At the DFT-HSE06 level, Ga$_3$La$_4$Si$_5$ [Cm, No. 8] (in the Sc$_4$Ga$_3$Si$_5$ lattice) shows a density of states within about 0.4 eV of the Fermi energy of 0.449 states/eV per atom.

According to DD-r²SCANH with spin-orbit coupling, HgAg$_2$GeS$_4$ [I$\bar{4}$2m, No. 121] has a calculated E$_{gap}$ of 1.28 eV.

According to optB88-vdW, Sn$_2$InCu$_6$Rh$_3$ [C2/m, No. 12] (applied [010]–[100] shear of +4.5%) has a density of states within about 0.4 eV of the Fermi energy of 0.377 states/eV per atom.

At the DFT-r2SCAN level, RhCa$_3$N$_3$ [Cmcm, No. 63] shows a PDOS(E$_F$) of calcium 3d orbitals per eV per atom of Ca of 0.22, a PDOS(E$_F$) of rhodium 4d orbitals per eV per atom of Rh of 0.79 and a PDOS(E$_F$) of nitrogen 2p orbitals per eV per atom of N of 0.37.

At the DFT-HSE06 level, CuInTeS [I212121] shows a net spin moment of 0.00 μ_B/atom.

At the r²SCAN+rVV10 level, a film of TmAu (100) on NiCl$_2$ (0001) (remark: this method failed a lab check: work of separation) shows an interface separation energy of 1.60 J/m².

According to r²SCAN with HSE06 band edges, $\mathrm{C_{O}}$ in PbB$_4$O$_7$ (lead tetraborate) [Pmn2$_1$, No. 31] (Wyckoff position 4b at (0.22, 0.87, 0.32), most favourable chemical potential limit for the defect) (remark: further charges may be stable) has a formation energy for E$_F$ in the middle of the band gap of 3.33 eV.

At the BLYP level, MoHfC$_2$ [R3m, No. 160] shows a density of states within about 0.2 eV of the Fermi energy of 0.064 states/eV per atom.